{"formula": "CeScSb", "sg": "I4/mmm, No. 139", "xc": "r2SCAN+rVV10", "conventional cell volume (12 atoms) [Å³]": 334.9}
{"formula": "SiTe₂", "sg": "P3̄m1, No. 164", "xc": "vdW-DF-C09", "conventional cell volume (3 atoms) [Å³]": 83.03, "volume per atom [Å³]": 27.68}
{"formula": "Y4Ni9Ge5", "sg": "R-3m", "xc": "DFT (PBE)", "conventional cell volume (hexagonal axes) [Å³]": 827.3, "number of atoms in the cell": 54, "volume per atom [Å³]": 15.32}
{"formula": "A15 V₃Ni", "xc": "PET-OMat-S (machine-learned potential)", "conventional cell volume (Z = 2) [Å³]": 101.4, "volume per atom [Å³]": 12.68}